Task: estimate the r2SCAN+rVV10 result for C4H8AgFN8 [P-1].
Answer: mean Bader effective charge QB of Ag 0.69 e, mean Bader effective charge QB of C 1.78 e, mean Bader effective charge QB of N -1.38 e, mean Bader effective charge QB of H 0.50 e and mean Bader effective charge QB of F -0.81 e

Task: estimate the r2SCAN result for Pd5TeSe8 [Cm].
Answer: mean Bader effective charge QB of Pd 0.27 e, mean Bader effective charge QB of Te 0.20 e and mean Bader effective charge QB of Se -0.19 e

Task: estimate the r2SCAN result for Ti2Nb3Sn2 [C2/m].
Answer: mean Bader effective charge QB of Ti 0.87 e, mean Bader effective charge QB of Nb 0.10 e and mean Bader effective charge QB of Sn -1.03 e

Q: What does r2SCAN+rVV10 give for Sb2Se [P21/m]?
A: The mean Bader effective charge QB of Sb is 0.31 e and the mean Bader effective charge QB of Se is -0.63 e.

Task: estimate the r2SCAN result for Sc2UO6 [P42/mnm].
Answer: mean Bader effective charge QB of Sc 2.14 e, mean Bader effective charge QB of U 3.02 e and mean Bader effective charge QB of O -1.22 e

Task: estimate the r2SCAN+rVV10 result for Zn3AsICl2 [Pm].
Answer: mean Bader effective charge QB of Zn 0.82 e, mean Bader effective charge QB of As -0.76 e, mean Bader effective charge QB of I -0.42 e and mean Bader effective charge QB of Cl -0.63 e

Task: estimate the r2SCAN result for RhGaF6 [R-3].
Answer: mean Bader effective charge QB of Ga 2.23 e, mean Bader effective charge QB of Rh 1.75 e and mean Bader effective charge QB of F -0.66 e

Task: estimate the r2SCAN+U result for NiCuF5 [Immm].
Answer: mean Bader effective charge QB of Cu 1.81 e, mean Bader effective charge QB of Ni 1.57 e and mean Bader effective charge QB of F -0.68 e

Q: What does r2SCAN give for Rh9Hf3Y3Si2 [P-62m]?
A: The mean Bader effective charge QB of Y is 1.75 e, the mean Bader effective charge QB of Hf is 1.64 e, the mean Bader effective charge QB of Rh is -1.26 e and the mean Bader effective charge QB of Si is 0.59 e.

Q: What does r2SCAN+U+rVV10 give for VBa2I6 [P21/c]?
A: The mean Bader effective charge QB of Ba is 1.52 e, the mean Bader effective charge QB of V is 1.22 e and the mean Bader effective charge QB of I is -0.71 e.

Q: What does r2SCAN give for YSeF (yttrium fluoroselenide) [R-3m]?
A: The mean Bader effective charge QB of Y is 2.14 e, the mean Bader effective charge QB of Se is -1.32 e and the mean Bader effective charge QB of F is -0.83 e.

Q: What does r2SCAN give for Pt3PdBa9 [P21/m]?
A: The mean Bader effective charge QB of Ba is 0.84 e, the mean Bader effective charge QB of Pd is -1.74 e and the mean Bader effective charge QB of Pt is -1.95 e.

Q: What does r2SCAN+rVV10 give for C8H8Ag2N6O7S [Cc]?
A: The mean Bader effective charge QB of Ag is 0.68 e, the mean Bader effective charge QB of C is 0.55 e, the mean Bader effective charge QB of O is -0.66 e, the mean Bader effective charge QB of N is -0.56 e, the mean Bader effective charge QB of H is 0.25 e and the mean Bader effective charge QB of S is 0.24 e.

Q: What does r2SCAN give for Ga4Ir3NiLa2 [P-4m2]?
A: The mean Bader effective charge QB of La is 1.64 e, the mean Bader effective charge QB of Ni is -0.29 e, the mean Bader effective charge QB of Ir is -1.43 e and the mean Bader effective charge QB of Ga is 0.33 e.

Task: estimate the r2SCAN+rVV10 result for C22H12N6NiS4 [P-1].
Answer: mean Bader effective charge QB of Ni 0.63 e, mean Bader effective charge QB of C 0.24 e, mean Bader effective charge QB of N -1.32 e, mean Bader effective charge QB of H 0.18 e and mean Bader effective charge QB of S -0.06 e

Q: What does r2SCAN+rVV10 give for SnPu2Cl8 [C2/m]?
A: The mean Bader effective charge QB of Pu is 2.06 e, the mean Bader effective charge QB of Sn is 1.36 e and the mean Bader effective charge QB of Cl is -0.68 e.

Task: estimate the r2SCAN+rVV10 result for C2H4AgN5O5 [Cc].
Answer: mean Bader effective charge QB of Ag 0.71 e, mean Bader effective charge QB of C 1.98 e, mean Bader effective charge QB of O -0.84 e, mean Bader effective charge QB of N -0.49 e and mean Bader effective charge QB of H 0.49 e

Task: estimate the r2SCAN result for TiCeAsO2 [Cmcm].
Answer: mean Bader effective charge QB of Ce 2.12 e, mean Bader effective charge QB of Ti 1.83 e, mean Bader effective charge QB of As -1.36 e and mean Bader effective charge QB of O -1.29 e

Q: What does r2SCAN give for Ba3ZnPtO6 [R-3c]?
A: The mean Bader effective charge QB of Ba is 1.55 e, the mean Bader effective charge QB of Zn is 1.26 e, the mean Bader effective charge QB of Pt is 1.45 e and the mean Bader effective charge QB of O is -1.23 e.

Task: estimate the r2SCAN result for hexagonal perovskite Ru2Ba3NaO9.
Answer: mean Bader effective charge QB of Na 0.87 e, mean Bader effective charge QB of Ba 1.63 e, mean Bader effective charge QB of Ru 2.10 e and mean Bader effective charge QB of O -1.11 e

Task: estimate the r2SCAN+rVV10 result for C2H2AgN3 [P-1].
Answer: mean Bader effective charge QB of Ag 0.59 e, mean Bader effective charge QB of C 1.07 e, mean Bader effective charge QB of N -0.97 e and mean Bader effective charge QB of H 0.09 e

Task: estimate the r2SCAN result for NiCo2Sc4 [R-3m].
Answer: mean Bader effective charge QB of Sc 1.36 e, mean Bader effective charge QB of Co -2.01 e and mean Bader effective charge QB of Ni -1.41 e

Task: estimate the r2SCAN result for Mg2YP2 [P-3m1].
Answer: mean Bader effective charge QB of Y 1.71 e, mean Bader effective charge QB of Mg 1.61 e and mean Bader effective charge QB of P -2.46 e

Task: estimate the r2SCAN+U+rVV10 result for CoMgKCl5 [C2/c].
Answer: mean Bader effective charge QB of K 0.87 e, mean Bader effective charge QB of Mg 1.74 e, mean Bader effective charge QB of Co 1.24 e and mean Bader effective charge QB of Cl -0.77 e

Q: What does r2SCAN give for Y4BSe2S [I-4m2]?
A: The mean Bader effective charge QB of Y is 1.75 e, the mean Bader effective charge QB of B is -2.29 e, the mean Bader effective charge QB of Se is -1.54 e and the mean Bader effective charge QB of S is -1.61 e.

Q: What does r2SCAN+rVV10 give for ZnRhBa2 [R3m]?
A: The mean Bader effective charge QB of Ba is 0.80 e, the mean Bader effective charge QB of Rh is -1.32 e and the mean Bader effective charge QB of Zn is -0.25 e.

Q: What does r2SCAN give for NbLa2CaO6 [R-3]?
A: The mean Bader effective charge QB of Ca is 1.55 e, the mean Bader effective charge QB of La is 2.09 e, the mean Bader effective charge QB of Nb is 2.51 e and the mean Bader effective charge QB of O is -1.37 e.

Q: What does r2SCAN give for Ga5W2 [P4/mbm]?
A: The mean Bader effective charge QB of W is 0.07 e and the mean Bader effective charge QB of Ga is -0.03 e.

Task: estimate the r2SCAN+rVV10 result for Cu2GaSnTe4 [I-42m].
Answer: mean Bader effective charge QB of Cu 0.22 e, mean Bader effective charge QB of Ga 0.65 e, mean Bader effective charge QB of Sn 0.69 e and mean Bader effective charge QB of Te -0.44 e

Task: estimate the r2SCAN result for La3ScIr8 [R3m].
Answer: mean Bader effective charge QB of La 1.48 e, mean Bader effective charge QB of Sc 1.67 e and mean Bader effective charge QB of Ir -0.76 e

Task: estimate the r2SCAN result for Cu13Fe2Ge2S16 [P-43m].
Answer: mean Bader effective charge QB of Cu 0.60 e, mean Bader effective charge QB of Fe 1.16 e, mean Bader effective charge QB of Ge 1.34 e and mean Bader effective charge QB of S -0.80 e

Q: What does r2SCAN give for La2Rh4SnGe3 [P-4m2]?
A: The mean Bader effective charge QB of La is 1.60 e, the mean Bader effective charge QB of Rh is -0.85 e, the mean Bader effective charge QB of Sn is 0.34 e and the mean Bader effective charge QB of Ge is -0.05 e.